When tetragonal InGaSb$_2$(100) [zincblende (110)] deposited on cubic PbSe(100) is calculated with r²SCAN+rVV10, the separation work is 0.50 J/m2 and the shortest nearest-neighbour distance across the interface is 2.77 Å. We ran r²SCAN+rVV10 on hexagonal AuSn(10$\bar{1}$1) deposited on orthorhombic Ru$_2$Si(010) and found that its separation work is 2.52 J/m2, its shortest nearest-neighbour distance across the interface is 2.50 Å and its contact potential across the interface is -0.564 eV. When cubic Ra(110) deposited on hexagonal Ti$_2$GaN(0001) is calculated with r²SCAN+rVV10, the separation work is 1.80 J/m2, the shortest nearest-neighbour distance across the interface is 3.18 Å and the contact potential across the interface is -2.49 eV. We ran r²SCAN+rVV10 on Mo(110) on Nb$_2$C(01$\bar{1}$1) and found that its ideal work of separation (W$_{sep}$) is 4.52 J/m2, its work of adhesion (capped at twice the metal surface energy) is 4.52 J/m2, its equilibrium contact angle is 70.1 ° and its film–substrate separation is 1.96 Å. We ran r²SCAN+rVV10 on rhombohedral Sb(0001) deposited on tetragonal Cu$_2$HgGeS$_4$(110) (remark: this method failed a lab check: work of separation) and found that its separation work is 0.42 J/m2. When cubic MgO(100) deposited on tetragonal Sr$_4$As$_2$O(001) is calculated with r²SCAN+rVV10, the separation work is 0.577 J/m2, the shortest nearest-neighbour distance across the interface is 2.62 Å and the dipole potential step across the interface is -0.392 eV. When tetragonal Cu$_2$ZnGeSe$_4$(001) deposited on hexagonal MoSe$_2$(0001) is calculated with r²SCAN+rVV10, the separation work is 0.36 J/m2, the shortest nearest-neighbour distance across the interface is 2.49 Å and the dipole potential step across the interface is 0.35 eV. When Rh(001) on polar orthorhombic hafnia-structured HfO$_2$(210) is calculated with r²SCAN+rVV10 (remark: this method failed a lab check: a work of adhesion's change between two substrates), the ideal work of separation (W$_{sep}$) is 1.78 J/m2, the work of adhesion (capped at twice the metal surface energy) is 1.78 J/m2 and the equilibrium contact angle is 115 °. When cubic Al(100) deposited on orthorhombic BiInO$_3$(100) is calculated with r²SCAN+rVV10 (remark: this method failed a lab check: work of separation), the separation work is 2.14 J/m2. When Ni(001) on LiCl(110) is calculated with r²SCAN+rVV10 (remark: this method failed a lab check: a work of adhesion's change between two substrates), the ideal work of separation (W$_{sep}$) is 0.82 J/m2, the work of adhesion (capped at twice the metal surface energy) is 0.82 J/m2 and the equilibrium contact angle is 136 °. We ran r²SCAN+rVV10 on P6/mmm YCu5(10-10) on I4/mmm Sr4P2O(001), fit 4 (remark: this method failed a lab check: work of separation) and found that its separation work is 1.58 J/m2. We ran r²SCAN+rVV10 on cubic CdTe(111)B deposited on rhombohedral Al$_2$O$_3$(0001), lattice match 2 and found that its separation work is 1.08 J/m2, its shortest nearest-neighbour distance across the interface is 2.26 Å and its dipole potential step across the interface is -1.03 eV. We ran r²SCAN+rVV10 on cubic V$_3$Si(100) deposited on cubic TaN(100), lattice match 2 and found that its separation work is 3.24 J/m2, its shortest nearest-neighbour distance across the interface is 2.08 Å and its contact potential across the interface is 1.33 eV. We ran r²SCAN+rVV10 on Rh(001) on anatase-structured TiO$_2$(101) (remark: this method failed a lab check: a work of adhesion's change between two substrates) and found that its ideal work of separation (W$_{sep}$) is 1.44 J/m2, its work of adhesion (capped at twice the metal surface energy) is 1.44 J/m2 and its equilibrium contact angle is 122 °. When I4/mmm Ca4As2O(001) on P42/mnm TiO2(100) is calculated with r²SCAN+rVV10, the separation work is 0.992 J/m2, the shortest nearest-neighbour distance across the interface is 2.23 Å and the dipole potential step across the interface is -1.61 eV. We ran r²SCAN+rVV10 on cubic HfO$_2$(111) deposited on cubic ZrO$_2$(111) and found that its separation work is 2.68 J/m2, its shortest nearest-neighbour distance across the interface is 2.17 Å and its dipole potential step across the interface is 0.21 eV. We ran r²SCAN+rVV10 on P63/mmc Zr2N2S(0001) on Pnma MoO3(100) and found that its separation work is 0.473 J/m2, its shortest nearest-neighbour distance across the interface is 2.21 Å and its dipole potential step across the interface is -1.03 eV. When hexagonal Sc$_2$O$_2$S(0001) deposited on cubic RbH(100) is calculated with r²SCAN+rVV10, the separation work is 0.399 J/m2, the shortest nearest-neighbour distance across the interface is 2.04 Å and the dipole potential step across the interface is 1.73 eV. We ran r²SCAN+rVV10 on cubic ZrIr$_3$(100) deposited on cubic LiF(100) (remark: this method failed a lab check: work of separation) and found that its separation work is 0.79 J/m2. When P-3m1 Ge2Sb2Te5(0001) on Cmcm KCuO2(010) is calculated with r²SCAN+rVV10, the separation work is 0.166 J/m2, the shortest nearest-neighbour distance across the interface is 3.54 Å and the dipole potential step across the interface is 1.25 eV. When hexagonal LaZn$_5$(11$\bar{2}$1) deposited on cubic TiC(100) is calculated with r²SCAN+rVV10, the separation work is 2.17 J/m2, the shortest nearest-neighbour distance across the interface is 1.97 Å and the contact potential across the interface is -0.738 eV. We ran r²SCAN+rVV10 on Ag(111) on B-ended ScB$_2$(11$\bar{2}$1) and found that its ideal work of separation (W$_{sep}$) is 2.54 J/m2, its work of adhesion (capped at twice the metal surface energy) is 2.48 J/m2, its equilibrium contact angle is 0 ° and its film–substrate separation is 1.62 Å. When cubic HoHg(110) deposited on cubic SrHg(100) is calculated with r²SCAN+rVV10, the separation work is 1.74 J/m2, the shortest nearest-neighbour distance across the interface is 2.83 Å and the contact potential across the interface is -0.04 eV. When HgIn (01-12)/K2PtCl6 (100) is calculated with r²SCAN+rVV10 (remark: this method failed a lab check: work of separation), the separation work is 0.23 J/m2. When P4/nmm CuMnAs(110) on P6/mmm TaB2(0001) is calculated with r²SCAN+rVV10, the separation work is 3.56 J/m2, the shortest nearest-neighbour distance across the interface is 2.59 Å and the contact potential across the interface is -0.77 eV. We ran r²SCAN+rVV10 on trigonal CaMg$_2$Sb$_2$(0001) deposited on tetragonal BaSrTi$_2$O$_6$(110) [perovskite (100)] and found that its separation work is 1.37 J/m2, its shortest nearest-neighbour distance across the interface is 2.05 Å and its dipole potential step across the interface is -0.02 eV. We ran r²SCAN+rVV10 on R3m MoS2(0001) on R-3m YOF(0001) and found that its separation work is 0.27 J/m2, its shortest nearest-neighbour distance across the interface is 3.01 Å and its dipole potential step across the interface is 0.08 eV. We ran r²SCAN+rVV10 on F-43m Li2AgSb(110) on Fm-3m Li3Sb(110) and found that its separation work is 1.36 J/m2, its shortest nearest-neighbour distance across the interface is 2.77 Å and its dipole potential step across the interface is 0.276 eV. We ran r²SCAN+rVV10 on cubic LaS(100) deposited on hexagonal Cr$_2$AlC(0001), lattice match 3 and found that its separation work is 2.18 J/m2, its shortest nearest-neighbour distance across the interface is 2.40 Å and its contact potential across the interface is -2.75 eV. We ran r²SCAN+rVV10 on monoclinic As$_2$Se$_3$(010) deposited on cubic NdPdBi(110) and found that its separation work is 0.95 J/m2, its shortest nearest-neighbour distance across the interface is 2.50 Å and its dipole potential step across the interface is 0.96 eV. We ran r²SCAN+rVV10 on Tl(0001) on baddeleyite-structured HfO$_2$($\bar{1}$11) (remark: this method failed a lab check: a work of adhesion's change between two substrates) and found that its ideal work of separation (W$_{sep}$) is 0.52 J/m2, its work of adhesion (capped at twice the metal surface energy) is 0.52 J/m2 and its equilibrium contact angle is 84 °. When monoclinic Ni$_3$Sn$_4$(001) deposited on cubic Si(100) is calculated with r²SCAN+rVV10 (remark: this method failed a lab check: work of separation), the separation work is 2.27 J/m2.